CsNiRuCl6 (P312, No. 149) by r²SCAN+U+rVV10 → net moment 0.00 μB/formula unit
U2PS (R-3m) by r²SCAN → total magnetic moment 5.33 μB per formula unit
OsAl3 (P42/mnm, No. 136) by r²SCAN → net magnetic moment 0.00 μB per formula unit
LaThGe2 (Cmcm, No. 63) by r²SCAN → magnetic moment per formula unit 0.00 μB
MgB8O6 (R-3m, No. 166) by r²SCAN → magnetic moment 0.00 μB per formula unit
Pt3ScO6 (Cmmm) by r²SCAN → total magnetic moment per formula unit 0.00 μB
FeTa4Te4 (Pbam, No. 55) by r²SCAN+rVV10 → magnetic moment 0.00 μB/formula unit
Cu2GeTe3 (copper germanium telluride) (Pnma, No. 62) by r²SCAN → magnetic moment per formula unit 0.00 μB
Mn3Cu3Sn2 (P-6m2) by r²SCAN (remark: another spin order may be lower) → magnetic moment 11.08 μB per formula unit
Pd2MnNiO4 (P2/m, No. 10) by PBEsol (remark: another spin order may be lower) → magnetic moment 4.34 μB per formula unit
MgSn(CO3)2 (R-3, No. 148) by r²SCAN → net magnetic moment 0.00 μB per formula unit
MnIn (P4/mmm, No. 123) by TPSS (remark: other calculations of this phase find no net moment) → total spin moment 3.18 μB per formula unit
SbIO6 (R-3, No. 148) by r²SCAN+rVV10 → total magnetic moment per formula unit 0.00 μB
MgEr2 (I4/mmm, No. 139) by r²SCAN (remark: another spin order may be lower) → magnetic moment per formula unit 6.80 μB
WIr2 (Cmcm, No. 63) by LDA → magnetic moment 0.00 μB per formula unit
Zr3TaCN3 (Pm-3m, No. 221) by r²SCAN → total spin moment 0.00 μB/formula unit
YbPuGe2O7 (C2) by r²SCAN+U → net moment 4.00 μB/formula unit
NbFeNiGa (I-4m2, No. 119) by PBEsol (remark: other calculations of this phase find no net moment) → magnetic moment 1.60 μB per formula unit
CoIrF6 (P-3, No. 147) by GAM (remark: another spin order may be lower) → total spin moment 3.05 μB per formula unit
HfTa2N2 (R-3m) by r²SCAN → total magnetic moment 0.00 μB/formula unit
Ca2MgCdS4 (P2/m, No. 10) by r²SCAN+rVV10 → magnetic moment 0.00 μB per formula unit
BaErCuS3 (Cmcm, No. 63) by r²SCAN (remark: 4f moments left out) → magnetic moment 0.00 μB per formula unit
KSbF6 (R-3) by r²SCAN → magnetic moment 0.00 μB per formula unit
PtO(NO3)2 (Cmme, No. 67) by r²SCAN+rVV10 (remark: the magnetic order is undecided) → total spin moment 0.00 μB/formula unit
Zr5NbC5 (C2/m, No. 12) by PBEsol → total spin moment 0.00 μB/formula unit
K2Zn3H8 (P21/c, No. 14) by r²SCAN → net magnetic moment per f.u. 0.00 μ_B
Ti3Cr2N5 (C2/m, No. 12) by TPSS (remark: another spin order may be lower) → net moment per formula unit 3.75 μB
Mo2FeBe2 (P4/mbm, No. 127) by r²SCAN → total magnetic moment 0.00 μB per formula unit
Ga2S3 (gallium(III) sulfide) (I-4, No. 82) by r²SCAN → net moment 0.00 μB/formula unit
Mn4FeRu3Ni4Ga4 (P-43m, No. 215) by AM05 (remark: another spin order may be lower) → total magnetic moment 16.13 μB/formula unit
Mo2CF2 (P-3m1, No. 164) by r²SCAN+D4 → total magnetic moment 0.00 μB/formula unit
IrCo5 (Amm2, No. 38) by PBE → magnetic moment 8.29 μB/formula unit